Computed values

Formula; Method; Remark; Result
film of Os(10-11) on NiSi(001), lattice match 3; r2SCAN+rVV10; -; "separation work 5.02 J m⁻²; shortest distance across the interface 2.36 Å; contact potential difference Φ(Os) − Φ(NiSi) 0.805 eV"
film of δ-NbN(100) on NbB(001); r2SCAN+rVV10; -; "separation work 3.29 J m⁻²; shortest distance across the interface 2.15 Å; contact potential difference Φ(NbN) − Φ(NbB) -0.377 eV"
Al(111)/C-terminated Ti3AlC(001) (antiperovskite structure) interface; r2SCAN+rVV10; this method failed its lab check; "ideal work of separation (W_sep) 2.83 J m⁻²; adhesion energy Wad (capped at twice the metal's surface energy) 2.06 J m⁻²; Young contact angle θY 0 °"
Fm-3m NaCl(100) on Immm Rb2PtS2(011), fit 3; r2SCAN+rVV10; -; "separation work 0.262 J m⁻²; shortest distance across the interface 3.04 Å; interface dipole potential 0.487 eV"